Computed values

rhombohedral CrTa4 (No. 166) by HSE => volume per atom 17 A^3/atom
monoclinic AsGaIn3P3 (No. 6) by HSE => calculated direct band gap 1.070 eV
rhombohedral Pd3Y4 (No. 166) by r²SCAN => L* (CIELAB colour) 74, CIELAB red-green coordinate a* 0.00, b* value 11, CIELAB chroma 11
orthorhombic IrNb2Ta3 (No. 65) by r²SCAN => bulk modulus B_0 225 GPa